Within r²SCAN, WZnAl2 (I4/mmm) is found to have a volume of the unit cell of 116.7 Å³ and a number of atoms in the cell of 8.
Within r²SCAN, Pb2BaS3 (P-3m1) is found to have a volume of the unit cell of 172.4 Å³, a number of formula units Z of 1 and a volume per atom of 28.73 Å³.
CrBa2Si2O8 (P4bm) was studied in PBE, where its volume of the unit cell (Z = 2) equals 389.1 Å³.
arsenic (As) (Pm-3m) was studied in SevenNet-0 (machine-learned potential), where its volume of the unit cell (1 atom) equals 20.32 Å³.
Al2SSe2 (Cc) was studied in PET-MAD-S 1.6 (machine-learned potential), where its volume of the unit cell equals 486.7 Å³ and its number of formula units Z equals 4.
W10NbTa (P-1) was studied in PBEsol, where its volume of the unit cell equals 191.4 Å³, its number of formula units Z equals 1 and its volume per atom equals 15.95 Å³.
fcc platinum was studied in HSEsol+SOC, where its volume of the unit cell (4 atoms) equals 59.24 Å³.
Within PET-OMat-S (machine-learned potential), Ca3Sr3Ge10 (C2) is found to have a volume of the unit cell of 793.5 Å³, a number of atoms in the cell of 32 and a volume per atom of 24.80 Å³.
Pd3Co4Fe3 (P3m1) was studied in r²SCAN, where its volume of the unit cell (Z = 1) equals 126.4 Å³ and its volume per atom equals 12.64 Å³.
molybdenum diphosphide (MoP2) (Cmc21) was studied in r²SCAN, where its volume of the unit cell equals 177.0 Å³, its number of atoms in the cell equals 12 and its volume per atom equals 14.75 Å³.
AlInBSb3 (P3m1) was studied in PBEsol, where its volume of the unit cell (6 atoms) equals 161.7 Å³ and its volume per atom equals 26.95 Å³.
Within LDA, Zn2CdS3 (I-4m2) is found to have a volume of the unit cell (Z = 2) of 241.2 Å³.
AuTi3 (I4/mmm) was studied in PET-MAD-S 1.6 (machine-learned potential), where its volume of the unit cell (Z = 2) equals 134.6 Å³.
Within SevenNet-0 (machine-learned potential), Cu2ZnSiSe4 (Pmn21) is found to have a volume of the unit cell (16 atoms) of 349.9 Å³ and a volume per atom of 21.87 Å³.
Within PET-MAD-S 1.6 (machine-learned potential), CdCsI2Br (Pmmm) is found to have a volume of the unit cell of 194.4 Å³ and a number of formula units Z of 1.
PuLi2GeSe4 (P2/m) was studied in r²SCAN, where its volume of the unit cell (Z = 1) equals 181.1 Å³ and its volume per atom equals 22.64 Å³.